Calculated properties

Crystal & Symmetry & Method & Remark & Magnetic moment [μB/formula unit] \\
\hline
Cs2BiInCl6 & Fm-3m, no. 225 & r2SCAN+rVV10 & - & 0.00 \\
CaMnSi2O6 & R-3, no. 148 & LC-ωPBE & another spin order may be lower & 5.0 \\
NaAs & P2_12_12_1, no. 19 & r²SCAN & - & 0.00 \\
K3DyF6 & P-31m, no. 162 & r²SCAN & 4f moments left out & 0.00 \\
VF3 & Pnma, no. 62 & GGA-PBEsol & - & 2.0 \\
La2PdSiO6 & Pnma, no. 62 & r²SCAN & - & 0.00 \\
HfFeGa & P-62m, no. 189 & r²SCAN & - & 2.45 \\
Co4Ni5 & I4/mmm & r²SCAN & - & 10.99 \\
Y2InSi2 & P4/mbm, no. 127 & optB86b-vdW & - & 0.00 \\
rhombohedral La2NiMnO6 & - & HSE & - & 5.0 \\
Zr19C16As4 & R-3m, no. 166 & r²SCAN & - & 0.00 \\
Cu3PTe4 & I-42m, no. 121 & r2SCAN+rVV10 & - & 0.00 \\
C20H19O4NS & P1, no. 1 & r2SCAN+D4 & - & 0.00 \\
LiMn9Ge8Te18 & Cmmm & r²SCAN & - & 4.55 \\
MgCu5O6 & Cm, no. 8 & GGA-PBE & another spin order may be lower & 1.85 \\
AgBiCu2F8 & I422, no. 97 & r2SCAN+U & - & 0.00 \\